{"compound": "Nb3Mo2Ru", "space_group": "Cmmm", "method": "r²SCAN", "energy width ΔE of the hyperbolic window [eV]": 0.00, "mean imaginary part of the interband dielectric function from 800 to 2500 nm": 45}
{"compound": "Cu2PdSe3", "space_group": "C2/m", "method": "r²SCAN", "energy width ΔE of the hyperbolic window [eV]": 0.00, "mean imaginary part of the interband dielectric function from 800 to 2500 nm": 30}
{"compound": "PdPt9Sb2", "space_group": "P4/mmm", "method": "r²SCAN", "energy width ΔE of the hyperbolic window [eV]": 0.00, "mean imaginary part of the interband dielectric function from 800 to 2500 nm": 55}
{"compound": "SrMg5Ir2", "space_group": "Immm", "method": "r²SCAN", "energy width ΔE of the hyperbolic window [eV]": 0.00, "mean imaginary part of the interband dielectric function from 800 to 2500 nm": 31}
{"compound": "MgIn4Sn3", "space_group": "Immm", "method": "r²SCAN", "energy width ΔE of the hyperbolic window [eV]": 0.00, "mean imaginary part of the interband dielectric function from 800 to 2500 nm": 75}
{"compound": "Ba2SnGeN", "space_group": "P21/m", "method": "r2SCAN+rVV10", "energy width ΔE of the hyperbolic window [eV]": 0.37, "mean imaginary part of the interband dielectric function from 800 to 2500 nm": 5.9}
{"compound": "Zr4Ni3As8", "space_group": "P-4m2", "method": "r²SCAN", "energy width ΔE of the hyperbolic window [eV]": 0.00, "mean imaginary part of the interband dielectric function from 800 to 2500 nm": 44}
{"compound": "CaLa4Al5", "space_group": "P4/mmm", "method": "r²SCAN", "energy width ΔE of the hyperbolic window [eV]": 0.00, "mean imaginary part of the interband dielectric function from 800 to 2500 nm": 31}
{"compound": "Mg4Cu2In3", "space_group": "C2/m", "method": "r²SCAN", "energy width ΔE of the hyperbolic window [eV]": 0.00, "mean imaginary part of the interband dielectric function from 800 to 2500 nm": 49}
{"compound": "Nb8Ru", "space_group": "I4/mmm", "method": "r²SCAN", "energy width ΔE of the hyperbolic window [eV]": 0.00, "mean imaginary part of the interband dielectric function from 800 to 2500 nm": 49}
{"compound": "La3Pt3Zn", "space_group": "Cmcm", "method": "r²SCAN", "energy width ΔE of the hyperbolic window [eV]": 0.00, "mean imaginary part of the interband dielectric function from 800 to 2500 nm": 40}
{"compound": "Ca2AgZn16", "space_group": "R3m", "method": "r²SCAN", "energy width ΔE of the hyperbolic window [eV]": 0.00, "mean imaginary part of the interband dielectric function from 800 to 2500 nm": 57}